1. AuLiGe (P6_3/mmc, no. 194): MACE-MPA-0 (machine-learned potential) volume 17.0 Å³/atom